Calculated properties

r2SCAN predicts that MgIr3Ga2 (100) (space group No. 123) (terminated by half a plane of MgGa2 over 3 Ir) has a tensile surface stress averaged over directions of 2.6 N/m.

r2SCAN predicts that the (100) surface of LaCo2AsN (space group Cmcm) (ending in LaCo2AsN over LaCo2AsN) has a tensile surface stress averaged over directions of 0.0 N/m.

r2SCAN+rVV10 predicts that Ba8As5Se (100) (space group No. 82) (terminated by half a plane of As over 2 Ba) has a tensile surface stress averaged over directions of 0.1 N/m.

r2SCAN predicts that Hf2VFe3 (01-12) (space group No. 166) (terminated by half a plane of VFe over Hf) has a tensile surface stress averaged over directions of 1.9 N/m.